DFT results

formula, symmetry, observed, functional, K0 [GPa]
perovskite FeTiO3, Pnma, "FeTiO3 (ilmenite, R-3): bulk modulus = 177 GPa (isothermal, K' fixed at 4, high-pressure X-ray diffraction)", r2SCAN+U, 216
PdPt3B2, Pm, -, DFT-r2SCAN, 222
YAsO3, R3m, -, DFT-r2SCAN, 74
NiZnAs, F-43m, -, DFT-r2SCAN, 115
tetragonal Li2PdF6, "P42/mnm, No. 136", -, DFT-r2SCAN, 56
tetragonal Sc2RuZn, "P4/mmm, No. 123", -, DFT-r2SCAN, 106
Mg6AlO8, Fm-3m, -, DFT-r2SCAN, 150
tetragonal Sc3CrPd12, "P4/mmm, No. 123", -, DFT-r2SCAN, 160
hexagonal Sc2Ir12B7, "P-6, No. 174", -, DFT-r2SCAN, 288
tetragonal Zn2InAl2, "I4/mmm, No. 139", -, DFT-r2SCAN, 68
orthorhombic KCN, "Pmmn, No. 59", "KCN (cubic, Fm-3m): bulk modulus = 14.3 GPa (single crystal, 298 K, derived from single-crystal elastic constants)", "r2SCAN+D3, Reuss's bound, as under hydrostatic pressure", 18
rhombohedral Gd16Bi15GaO48, "R3, No. 146", -, DFT-r2SCAN, 75
triclinic KHg4Ga5S12, "P1, No. 1", -, DFT-r2SCAN, 36
hexagonal CaIn2, "P63/mmc, No. 194", -, DFT-r2SCAN, 46
hexagonal SrMg3Pd2, "P6/mmm, No. 191", -, DFT-r2SCAN, 58
triclinic CsSnSe3, "P-1, No. 2", -, r2SCAN+rVV10, 17
hexagonal SrPr3Ir2Ge6, "P6/mmm, No. 191", -, DFT-r2SCAN, 85
tetragonal Co2Ni3Cu2, "I4mm, No. 107", -, PET-OMat-S (machine-learned potential), 178
orthorhombic Sr2CoRhIn4, "Amm2, No. 38", -, DFT-r2SCAN, 48
trigonal CaZrTeO6, "P312, No. 149", -, DFT-r2SCAN, 103
CaThNb2O8, C2, -, DFT-r2SCAN, 126
cubic CmPt2, "Fd-3m, No. 227", -, DFT-r2SCAN, 172
trigonal ordered MoS1.75Te0.25, "P3m1, No. 156", -, rVV10, 55
orthorhombic As4Se3, "Pnma, No. 62", -, r2SCAN+D4, 10